Simulation summary

Q: What does r²SCAN give for Cr$_2$Ga$_3$Si (Cmmm, #65)?
A: The total magnetic moment is 0.00 μB per formula unit.

Q: What does r²SCAN give for Mn$_2$Co$_3$Si (Cmmm, #65)?
A: The total magnetic moment is 9.13 μB per formula unit.

Task: estimate the r²SCAN result for Sc7In8NbF48 (R-3) (remark: the magnetic order is undecided).
Answer: total magnetic moment 2.00 μB per formula unit

Q: What does r2SCAN+rVV10 give for Y$_2$Zn$_2$Se$_5$ (P-4m2, #115)?
A: The total magnetic moment is 0.00 μB per formula unit.

Q: What does r²SCAN give for NbPd3Te (Pmmm)?
A: The total magnetic moment is 0.00 μB per formula unit.

Task: estimate the r²SCAN result for LuAM (Lu$_4$Al$_2$O$_9$).
Answer: total magnetic moment 0.00 μB per formula unit

Q: What does r²SCAN give for Sc$_7$Bi (Fm-3m, #225)?
A: The total magnetic moment is 3.10 μB per formula unit.

Q: What does r2SCAN+rVV10 give for Eu2O2(SO4) (C2/c)?
A: The total magnetic moment is 12.00 μB per formula unit.

Q: What does r2SCANh give for SnNb2Si(PO4)6 (R3)?
A: The total magnetic moment is 0.00 μB per formula unit.

Q: What does r²SCAN give for Mn$_6$SnO$_8$ (Fm-3m, #225)?
A: The total magnetic moment is 0.00 μB per formula unit.

Task: estimate the HISS result for CrCo$_4$Ga$_3$ (P4/mmm, #123) (remark: other calculations of this phase find no net moment).
Answer: total magnetic moment 7.56 μB per formula unit

Q: What does r2SCAN+rVV10 give for RaZrO$_3$ (Pm-3m, #221)?
A: The total magnetic moment is 0.00 μB per formula unit.

Q: What does r2SCAN+rVV10 give for Ti$_3$TaC$_2$N$_2$ (R-3m, #166)?
A: The total magnetic moment is 0.00 μB per formula unit.

Q: What does r²SCAN give for TaNbC$_2$ (R-3m, #166)?
A: The total magnetic moment is 0.00 μB per formula unit.

Q: What does GGA-PBEsol give for Ni$_5$Ge (C2/m, #12)?
A: The total magnetic moment is 0.61 μB per formula unit.

Task: estimate the AM05 result for KFeSe$_2$ (C2/c, #15).
Answer: total magnetic moment 0.00 μB per formula unit

Q: What does BLYP give for CaNi$_2$F$_6$ (C2/m, #12) (remark: another spin order may be lower)?
A: The total magnetic moment is 4.00 μB per formula unit.

Task: estimate the v2-sregTM result for Fe$_5$Pt$_4$Ni (Pmmm, #47).
Answer: total magnetic moment 16.47 μB per formula unit

Task: estimate the r2SCAN+rVV10 result for PtGaSe3 (P-3m1).
Answer: total magnetic moment 0.00 μB per formula unit

Q: What does r²SCAN give for ZrWN$_2$ (Pnma, #62)?
A: The total magnetic moment is 0.00 μB per formula unit.

Q: What does GGA-PBE give for Sr5Gd2Se4S4 (Cmmm)?
A: The total magnetic moment is 0.00 μB per formula unit.

Task: estimate the r²SCAN result for PbMg6O8 (Cmmm).
Answer: total magnetic moment 0.00 μB per formula unit

Task: estimate the r²SCAN result for KRhO3 (Pm-3m).
Answer: total magnetic moment 2.41 μB per formula unit

Q: What does r²SCAN give for Na$_3$SiS$_3$F (R3m, #160)?
A: The total magnetic moment is 0.00 μB per formula unit.

Q: What does GGA-PBE give for Li$_4$Mn$_4$PAs$_3$ (P4mm, #99)?
A: The total magnetic moment is 0.00 μB per formula unit.

Task: estimate the r²SCAN result for WRe3Se2Te6 (P3m1) (remark: another spin order may be lower).
Answer: total magnetic moment 2.83 μB per formula unit

Task: estimate the r²SCAN result for Nb$_4$SiSe$_8$ (R3m, #160).
Answer: total magnetic moment 0.00 μB per formula unit

Q: What does r2SCAN+rVV10 give for Na2SnBi (Pbcm)?
A: The total magnetic moment is 0.00 μB per formula unit.

Task: estimate the r²SCAN result for Zr$_2$CoP (P2$_1$/m, #11).
Answer: total magnetic moment 0.00 μB per formula unit

Task: estimate the PBEsol+SOC result for NaBaAgVSe4 (I-4) (remark: another spin order may be lower).
Answer: total magnetic moment 1.00 μB per formula unit

Q: What does r2SCAN+D4 give for Ga2SeS2 (Imm2)?
A: The total magnetic moment is 0.00 μB per formula unit.

Task: estimate the r²SCAN result for Mg$_2$ZnN$_2$ (P3m1, #156).
Answer: total magnetic moment 0.00 μB per formula unit